formula & space group & case & functional & K vacancy migration barrier from a machine-learned potential [eV] \\
\hline
rhombohedral KLuS$_{2}$ & R-3m & ion: K, by: vacancy & the learned potential PET-MAD (on structures that it relaxed and DFT didn't) & 0.84 \\